{"compound": "Cu3In", "space_group": "I4/mmm", "method": "r2SCAN meta-GGA", "unit cell volume [Å³]": 110.6, "number of formula units Z": 2}
{"compound": "W2MoSi6", "space_group": "C222", "method": "DFT (PBEsol)", "unit cell volume (18 atoms) [Å³]": 239.3, "volume per atom [Å³]": 13.30}
{"compound": "Ca3AlGaAs4", "space_group": "C2", "method": "PET-OMat-S (machine-learned potential)", "unit cell volume (Z = 4) [Å³]": 891.2}
{"compound": "HfTiV2Si4", "space_group": "Pmmm", "method": "DFT (PBEsol)", "unit cell volume [Å³]": 112.6, "number of formula units Z": 1}
{"compound": "RbF", "space_group": "Pm-3m", "method": "SCAN", "unit cell volume (Z = 1) [Å³]": 37.95, "volume per atom [Å³]": 18.97}
{"compound": "(NH4)2Cd(NH3)2(C2O4)Cl2", "space_group": "P2/c", "method": "r2SCAN+rVV10", "cell volume (Z = 2) [Å³]": 507.1}
{"compound": "MnFe3B", "space_group": "Amm2", "method": "r2SCAN meta-GGA", "unit-cell volume (Z = 4) [Å³]": 209.2, "volume per atom [Å³]": 10.46}
{"compound": "α-tungsten(VI) oxide", "space_group": "P4/nmm", "method": "HSE06 hybrid DFT", "unit-cell volume [Å³]": 111.0, "number of atoms in the cell": 8, "volume per atom [Å³]": 13.87}
{"compound": "GeSiO4", "space_group": "Cmmm", "method": "DFT (PBEsol)", "cell volume V [Å³]": 103.5, "number of atoms in the cell": 12}
{"compound": "o-silicon phosphide", "method": "DFT (PBE)", "cell volume [Å³]": 1137, "number of atoms in the cell": 48}
{"compound": "MoVS4", "space_group": "P-6m2", "method": "rVV10", "unit cell volume (6 atoms) [Å³]": 109.3}
{"compound": "K2SrGeO4", "space_group": "I-4", "method": "r2SCAN meta-GGA", "unit cell volume [Å³]": 296.2, "number of atoms in the cell": 16}
{"compound": "ZrTi2Cd2Sn2", "space_group": "Fmmm", "method": "PET-MAD-S 1.6 (machine-learned potential)", "cell volume (Z = 4) [Å³]": 569.7}
{"compound": "VSi2", "space_group": "Fddd", "method": "DFT-LDA", "volume of the unit cell [Å³]": 292.6, "number of atoms in the cell": 24}
{"compound": "TaW4V4", "space_group": "I4/mmm", "method": "r2SCAN meta-GGA", "unit cell volume (Z = 2) [Å³]": 268.3, "volume per atom [Å³]": 14.90}
{"compound": "Sn4SSeTe2", "space_group": "R3m", "method": "SOGGA", "cell volume (hexagonal axes) [Å³]": 654.9, "number of formula units Z": 3, "volume per atom [Å³]": 27.29}